First-principles data

| crystal | space group | method | remark | net magnetic moment per formula unit [μB] |
|---|---|---|---|---|
| CsCu3TiSe4 | Ama2 | PBE | - | 0.00 |
| Mn₂Li₃Au₃ | Pmmm | SOGGA11 | not the ground state; doubtful: it relaxed to a cell whose proportions differ from the given one's by over 8% | 8.21 |
| EuAgBi | P63/mmc | r²SCAN | - | 7.00 |
| YIn₅(BO₃)₆ | P3̄ | r²SCAN | - | 0.00 |
| TiCu7 | Fm-3m | MS-B86bl | - | 0.92 |
| V₅CuFe₄ | P4/mmm | AM05 | another spin order may be lower | 0.95 |
| MnCo₂Ni | P4/mmm | PBEsol | another spin order may be lower | 3.60 |
| Nb₃IrNi₂ | Pmma | PBE | - | 0.00 |
| BaLaSn | I4/mmm | r²SCAN+rVV10 | - | 0.00 |
| hexagonal iron germanide | P6/mmm | LDA | in its own antiferromagnetic order | 0.00 |
| RbK₂RhF₆ | R3 | r²SCAN | - | 0.00 |
| Mn₅GeSi₂ | Amm2 | r²SCAN | - | 14.34 |
| YH₂IO₆ | P2₁/c | r²SCAN+rVV10 | - | 0.00 |
| lithia | Pn3̄m | r²SCAN | - | 0.00 |
| NbMnGa | I4mm | PBEsol | doubtful | 0.22 |
| Pd₆GeSb₂ | P6̄2m | r²SCAN | - | 0.00 |
| CrAgNi₂ | F222 | PBEsol | - | 0.00 |
| ThOs₂Ge₂ | I4/mmm | r²SCAN | - | 0.00 |
| full-Heusler Fe₂VSn | - | BEEF-vdW | in its own antiferromagnetic order | 0.00 |
| CaEuAuAs | F4̄3m | r²SCAN | - | 7.0 |
| CuSn₃O₄ | I4mm | r²SCAN+D3(BJ) | not the ground state | 1.00 |
| La₂IrTe | R3̄m | r²SCAN | - | 0.00 |
| copper(II) tantalate | C2/m | r²SCAN | - | 0.00 |
| CuTi₂O₂(PO₄)₂ | P2₁/c | r²SCAN | - | 0.00 |